With PBE+U, we obtain for Eu5Ta4O15 (No. 164) a unit cell volume (24 atoms) of 329.0 Å³.
With HSE06, we obtain for LuTiNbO6 (No. 8) a unit cell volume of 227.2 Å³, a number of formula units Z of 2 and a volume per atom of 12.62 Å³.
Calculations on GaAlS3 (Cm) with MACE-MPA-0 (machine-learned potential) yield a cell volume (Z = 4) of 391.7 Å³.
Calculations on LuTiSi (P4/nmm) with PBEsol yield a volume of the unit cell of 113.1 Å³, a number of atoms in the cell of 6 and a volume per atom of 18.85 Å³.
With r2SCAN, we obtain for KLiTlSb (No. 160) a unit cell volume (hexagonal axes, Z = 3) of 387.6 Å³.
With PBEsol, we obtain for Ag2Zn3Al3 (No. 155) a volume of the unit cell (hexagonal axes) of 374.5 Å³ and a number of atoms in the cell of 24.
With r2SCAN, we obtain for AlVO4 (No. 13) a unit cell volume of 109.2 Å³, a number of atoms in the cell of 12 and a volume per atom of 9.100 Å³.
Calculations on D022 NbPd3 with r2SCAN yield a unit cell volume of 122.2 Å³, a number of atoms in the cell of 8 and a volume per atom of 15.27 Å³.
Calculations on AgZn15 (No. 187) with r2SCAN yield a cell volume of 228.0 Å³ and a number of atoms in the cell of 16.
With PET-OMat-S (machine-learned potential), we obtain for MgLaTl (P-62m) a unit-cell volume of 260.0 Å³ and a number of atoms in the cell of 9.
Calculations on TiMoN2 (No. 164) with PW91 yield a volume of the conventional unit cell (4 atoms) of 39.56 Å³ and a volume per atom of 9.890 Å³.
Calculations on Sc2GeTe4 (Fd-3m) with LDA yield a unit cell volume of 1715 Å³, a number of atoms in the cell of 56 and a volume per atom of 30.62 Å³.